trigonal Ga<sub>3</sub>PAsSb (No. 156)
functional: PBE
cell volume (6 atoms): 149.9 Å³
volume per atom: 24.98 Å³

orthorhombic perovskite NdRuO<sub>3</sub>
functional: r²SCAN
volume of the conventional unit cell (20 atoms): 244.2 Å³
volume per atom: 12.21 Å³

RaCu (P63/mmc)
functional: r²SCAN
cell volume: 305.2 Å³
number of formula units Z: 4

monoclinic TaCl<sub>3</sub> (tantalum chloride) (No. 12)
functional: PBE
volume of the conventional unit cell (Z = 4): 438.9 Å³